Calculated properties

| crystal | space group | case | theory | result |
|---|---|---|---|---|
| Ag₇VF₁₂ | R3̄, No. 148 | - | r²SCAN | effective density of valence states at 300 K 3.2e+20 per cm³; distance to the next valence band of its spin 0.05 eV; distance to the valence top of the other spin 0.07 eV |
| Co₆CuGa₅ | Immm, No. 71 | - | r²SCAN | electrons per atom (filled shells, Ga 4p) 2.4; band centre from the Fermi level (filled shells, Ga 4p) -4.40 eV |
| Hf₃Zr₂In₂ | C2/m, No. 12 | - | r²SCAN | interband ε2 (0.5 eV) 64; interband ε2 (0.75 eV) 53; interband ε2 (1 eV) 41; interband ε2 (1.25 eV) 30; interband ε2 (1.5 eV) 27; interband ε2 (2 eV) 22 |
| TaMn2Pt3 | P4/mmm | - | r²SCAN | electrons per atom (filled shells, Ta 5d) 4.0; band centre from the Fermi level (filled shells, Ta 5d) -2.93 eV; electrons per atom (filled shells, Mn 3d) 5.5; band centre from the Fermi level (filled shells, Mn 3d) -3.46 eV; electrons per atom (filled shells, Pt 5d) 9.0; band centre from the Fermi level (filled shells, Pt 5d) -4.01 eV |
| Ti₅Au₆Al | Immm, No. 71 | - | r²SCAN | net spin moment (with spin-orbit coupling) 4.95 μB per formula unit |
| Sc₄Pt₂Ga₅ | P2/m, No. 10 | - | r²SCAN | interband ε2 (0.5 eV) 94; interband ε2 (0.75 eV) 57; interband ε2 (1 eV) 42; interband ε2 (1.25 eV) 36; interband ε2 (1.5 eV) 26; interband ε2 (2 eV) 16 |
| LiBa₂ReN₄ | P2₁/m, No. 11 | negative charge carriers (e⁻) | r2SCAN + spin-orbit coupling | highest power factor over relaxation time (300 K) 5.1 ×10¹⁰ W/(m K² s); highest power factor over relaxation time (600 K) 13 ×10¹⁰ W/(m K² s); highest power factor over relaxation time (900 K) 22 ×10¹⁰ W/(m K² s) |
| Bi6HfO8(PO4)2 | C2 | - | r²SCAN | powder d 1.01 pm/V; largest d with pump and harmonic polarised alike 1.59 pm/V; Miller ratio 0.021 pm/V |
| Ru₂N | Pnnm, No. 58 | on the lattice of Ru2C | HSE | theoretical band gap 0.00 eV |
| InAlTe₃ | Cc, No. 9 | F at the Te position (FTe), site 4a at 0.39 0.43 0.65, in the growth that favours it most | r2SCAN+rVV10 with HSE06 band edges | formation energy with Fermi level at valence band top (charge +1) 0.98 eV; formation energy with Fermi level at valence band top (charge 0) 1.59 eV; formation energy with Fermi level at valence band top (charge -1) 2.20 eV |
| Cu2FeF9 | P-3m1 | - | r2SCAN+U | electron mass (in the ab plane) 1.4 m_e; electron mass (along c) 40 m_e |
| Ca₂SnIrO₆ | P2₁/c, No. 14 | - | r2SCAN with the gap of HSE06, with independent particles | film's extinction coefficient k at 248 nm 0.47; film's refractive index n at 248 nm 2.00 |
| C₄H₆N₄ | C2/c, No. 15 | - | r2SCAN+rVV10 | hole mass (at 5° from [101]) 1.9 m_e; hole mass (along b) 11 m_e; hole mass (at 15° from [10−1]) 11 m_e |
| ZrTi₃Ni₂ | C2/m, No. 12 | - | r²SCAN | mean Bader basin volume (Zr) 15.2 Å³; mean Bader basin volume (Ti) 13.8 Å³; mean Bader basin volume (Ni) 18.5 Å³ |
| TlWH₂Cl₈ | P1̄, No. 2 | - | HSE | theoretical band gap 1.16 eV |
| SrCaO₂ | P4/mmm, No. 123 | - | r²SCAN | distance to the next valence band 0.00 eV |